Calculations on Y3CoSi2 (Pnma, No. 62) with DFT-r2SCAN yield a net spin moment of 0.02 μB per atom.
With DFT-PBEsol, we obtain for In-site Sn (site 2 of 2) in Gd3InO6 (R-3, No. 148) (1 of 4 replaced) an a-axis lattice constant of 9.641 Å, a c-axis length of 11.11 Å, an average distance from the dopant site to its 6 nearest neighbors of 2.236 Å and a volumetric strain based on volume per atom of 0.559 %.
With DFT-r2SCAN, we obtain for the Tm2MgGe2(100) surface (P4/mbm, No. 127) (outermost layer half a layer of Mg, subsurface Ge) an E_vac − EF of 3.94 eV.
Calculations on Sc2VO4(AsO4) (I-4m2, No. 119) (at T = 300 K) with DFT-r2SCAN yield a phonon frequency at 50% of cumulative κ_lat (grain size 100 nm) of 123 1/cm and a phonon frequency at 90% of cumulative κ_lat (grain size 100 nm) of 297 1/cm.
With Stillinger-Weber (force field), we obtain for ordered Zn0.25Hg0.75S (R3m, No. 160) a polycrystalline shear modulus in the Voigt-Reuss-Hill approximation of 26.66 GPa, a Hill-averaged Young's modulus of 71.85 GPa, an elastic stiffness coefficient c11 of 118.2 GPa, an elastic stiffness coefficient c12 of 59.72 GPa, an elastic stiffness coefficient c13 of 57.44 GPa and an elastic stiffness coefficient c33 of 122.3 GPa.
Calculations on P6/mmm NdGa2(10-12) deposited on Fm-3m TiC(100) with r²SCAN+rVV10 yield a work of separation of 2.23 J/m^2, a shortest interatomic distance across the interface of 1.99 Å and a work function of NdGa2 minus that of TiC of -0.453 eV.
Calculations on Np2O2Te (I4/mmm) with r²SCAN shifted to the HSE06 gap yield a computed blueshift of the absorption onset from the bandgap of 0.17 eV, an energy at which direct absorption first reaches 10 per micrometre of 2.36 eV, a direct optical absorption coefficient α at λ = 589 nm of 0.00 per μm and a limiting efficiency of a 0.5-micrometre-thick solar cell based on the direct absorption spectrum of 15.7 %.
Calculations on Li3LuSb2 (P-3m1, No. 164) with DFT-HSE06 yield a computed min. direct gap of 1.45 eV and a computed band gap including spin-orbit coupling of 0.00 eV.